[r²SCAN + spin-orbit coupling] Ti3CoAl3Si2 (P-62m): spin magnetisation = 0.21 T
[HSE06] Li₂ZnHfO₄ (I-4m2): calculated minimum vertical gap between the valence and conduction bands = 5.56 eV, calculated SOC-corrected band gap = 4.47 eV, calculated minimum direct band gap with spin-orbit coupling = 5.54 eV
[r²SCAN+rVV10] C₁₂H₈CoN₂O₆ (C2/c): calculated minimum vertical gap between the valence and conduction bands = 1.17 eV
[r²SCAN + spin-orbit coupling] ZnCrN₂ (I-42d): magnetocrystalline anisotropy K = -0.28 MJ/m³, magneto-crystalline anisotropy energy E_MCA = -0.079 meV per magnetic atom, spin magnetisation = 0.52 T
[r2SCAN] SrPdGa₃ (Cmcm): Sr RMS displacement per axis at 0 K = 0.042 angstrom, Pd RMS displacement per axis at 0 K = 0.040 angstrom, Ga RMS displacement per axis at 0 K = 0.045 angstrom
[PBEsol] ordered In₀.₂₅Ga₀.₅Al₀.₂₅As (I-4): E_f = -0.31 eV per atom
[r2SCAN] Ce₂ReN₃ (Immm): E_f = -1.33 eV per atom
[r2SCAN] Mn₂Co₆C (Fm-3m): first-neighbor distance r(Co–C) = 1.87 angstrom, first-neighbor distance r(Mn–Co) = 2.57 angstrom